Simulation summary

1. Ga<sub>2</sub>Cu<sub>5</sub>Y<sub>12</sub> [Imm2, no. 44]: DFT (r2SCAN) E<sub>f</sub> -0.26 eV/atom
2. 2H-zinc monosulfide: DFT (PBEsol) E<sub>f</sub> -0.83 eV/atom; vs measured: ZnS (zincblende, F-43m): formation enthalpy -206 kJ/mol, or -1.068 eV/atom (298.15 K)
3. TaRbN<sub>2</sub>Br<sub>6</sub> [I-4m2, no. 119]: r2SCAN+rVV10 E<sub>f</sub> -1.06 eV/atom
4. ScTeCl [Cmcm, no. 63]: r2SCAN+rVV10 E<sub>f</sub> -1.88 eV/atom
5. CsRb2Ag3P2 [R-3m]: HSEsol E<sub>f</sub> -0.36 eV/atom
6. allabogdanite (diiron phosphide): DFT (r2SCAN) E<sub>f</sub> -0.32 eV/atom; vs measured: Fe2P (P-62m): formation enthalpy -160.3 kJ/mol (298 K, relative to white phosphorus)
7. SnMnThN [P2<sub>1</sub>/m, no. 11]: r2SCAN+rVV10 E<sub>f</sub> -1.00 eV/atom
8. Ga2PAs [R-3m]: DFT (r2SCAN) E<sub>f</sub> -0.04 eV/atom
9. SnPtY [P4/nmm, no. 129]: DFT (r2SCAN) E<sub>f</sub> -0.95 eV/atom
10. CdP2O6 [P-31m]: DFT-LDA E<sub>f</sub> -2.24 eV/atom
11. α-trizinc diphosphate: DFT (r2SCAN) E<sub>f</sub> -2.13 eV/atom; vs measured: Zn3(PO4)2 (phase not stated): formation enthalpy -2899.5 kJ/mol (298 K)
12. AlRbGe<sub>3</sub>O<sub>8</sub> [P-1, no. 2]: r2SCAN+rVV10 E<sub>f</sub> -2.21 eV/atom